Simulation summary

PBEsol predicts that SnZn4Se5 (space group I-4) has a lowest optical phonon at the zone centre (negative if imaginary) of 48.73 cm⁻¹, a mean electronic relative permittivity of 8.652 and a long-wavelength refractive index (mean over directions) of 2.942. r2SCAN predicts that low-pressure magnesium boron nitride has a mean Bader basin volume (Mg) of 5.4 Å³, a mean Bader basin volume (B) of 3.2 Å³ and a mean Bader basin volume (N) of 22.4 Å³. r2SCAN predicts that Co4 In1 Ti3 (space group #123) has a states at the Fermi level per eV per atom of its element (Ti 3d) of 0.48, a states at the Fermi level per eV per atom of its element (Co 3d) of 0.14, a states at the Fermi level per eV per atom of its element (In 5s) of 0.012 and a states at the Fermi level per eV per atom of its element (In 5p) of 0.20. r²SCAN+U gives Cu2 Mn1 O7 Sr2 Y1 (space group #46) a mean electron mass of 1.00 electron masses. r²SCAN+rVV10 gives C₈H₁₂BrN₃O₃S (space group #4) a bulk modulus of 18 GPa. HSE06 gives Ba1 Ca1 Eu1 Sb2 (space group #36) a calculated least direct gap of 0.59 eV. r2SCAN predicts that C4 Co1 O4 Rb1 (space group #15) has a bulk over shear modulus of 2.70, a longitudinal sound speed of 2.64 km/s, a transverse sound speed of 1.32 km/s, a mean sound speed of 1.48 km/s, a Debye temperature of 165 K and a minimum lattice thermal conductivity of 0.41 W/(m K). r²SCAN+rVV10 and r²SCAN gives Zn2SnSe4 (space group I-4) an electron Frohlich coupling of 0.383, an electron polaron binding of 9.8 meV, an electron polaron mass of 0.16 m_e, a hole Frohlich coupling of 0.734, a hole polaron binding of 19 meV and a hole polaron mass of 0.59 m_e.